Simulation summary

Q: What does r2SCAN+SOC give for C6H5N3 (space group P21/m)?
A: The spin splitting of the valence band is 0.00 meV, the α (VB spin splitting) is 0.00 eV Å, the spin-splitting energy ΔE (CB) is 0.00 meV and the spin-splitting coefficient α for conduction electrons is 0.00 eV Å.

Q: What does the study of a defect (r2SCAN+rVV10, against HSE06's band edges) give for V on Si's site in Ag2MgSiTe4 (space group I-42m)?
A: The mid-gap defect formation energy in the most favourable chemical-potential limit is 1.02 eV.

Q: What does DFT (PBEsol) give for cubic Sr3PbO4 (space group Pm-3m, No. 221)?
A: The cell volume per atom is 17 Å³ per atom.

Q: What does r2SCAN+U+rVV10 give for cubic CaCu3Ge4O12 (space group Im-3, No. 204)?
A: The calculated bandgap energy is 2.6 eV.

Task: estimate the HSE06 hybrid DFT result for tetragonal Cs4K2CuSi2O8 (space group P42/mnm, No. 136).
Answer: high-frequency dielectric constant 2.76, index of refraction 1.66, refractive index anisotropy (Δn) 0.019, normal-incidence reflectance below the band gap 0.062 and electronic polarizability αe 29.5 Å³ per formula unit

Q: What does r2SCAN meta-GGA give for monoclinic Ho2Ir2Be (space group C2/c, No. 15)?
A: The density is 12.92 g/cc, the formation energy with respect to competing phases is -1 meV atom⁻¹ and the DOS at EF is 0.37 per eV per atom.

Q: What does r2SCAN meta-GGA give for monoclinic Ac3Tc2O10 (space group C2/m, No. 12)?
A: The Tc-projected spin moment magnitude from a calculation with spin-orbit coupling is 0.21 Bohr magnetons.

Task: estimate the r2SCAN meta-GGA result for monoclinic ScZr3Zn6 (space group P21/m, No. 11).
Answer: calculated bandgap energy 0.0 eV